Simulation summary

MgCu2-type TmAl₂ was studied in GGA-PBEsol, where its conventional cell volume equals 471.2 Å³ and its number of atoms in the cell equals 24.